Computed values

DFT-r2SCAN run on SrNb8O14 (space group No. 55), (1 0 0) surface finished: surface formation energy = 1.41 J m-2
r2SCAN+rVV10 run on P4mm barium titanate (210)/I-42d silver gallium telluride (110) interface finished: interfacial work of separation = 0.800 J m-2, minimum distance across the interface d_min = 1.85 angstrom
DFT-r2SCAN run on Ti2Bi3Sb (space group No. 42) finished: orbital-resolved DOS at EF for Ti 3d (eV⁻¹ per Ti atom) = 0.47, orbital-resolved DOS at EF for Bi 6s (eV⁻¹ per Bi atom) = 0.009, orbital-resolved DOS at EF for Bi 6p (eV⁻¹ per Bi atom) = 0.18, orbital-resolved DOS at EF for Sb 5s (eV⁻¹ per Sb atom) = 0.008, orbital-resolved DOS at EF for Sb 5p (eV⁻¹ per Sb atom) = 0.16
DFT-PBEsol run on Sr2MgP2 (space group No. 36) finished: electron band mass = 0.36 mₑ
DFT-HSE06 run on Li2CeAlH8 (space group No. 2) finished: calculated energy band gap = 2.40 eV
DFT-HSE06 run on Cs3UI2Cl6 (space group No. 12) finished: largest unsigned sphere-projected magnetic moment among uranium sites = 1.07 μB
DFT-PBEsol run on full-Heusler TiFe2Ge (space group No. 225) finished: minimum optical phonon frequency ω_min at the Γ point (imaginary modes negative) = 246.9 cm^-1
DFT-r2SCAN run on ZrPdAu (space group No. 107) finished: orbital-resolved DOS at EF for Zr 4d (eV⁻¹ per Zr atom) = 0.64, orbital-resolved DOS at EF for Pd 4d (eV⁻¹ per Pd atom) = 0.10, orbital-resolved DOS at EF for Au 5d (eV⁻¹ per Au atom) = 0.044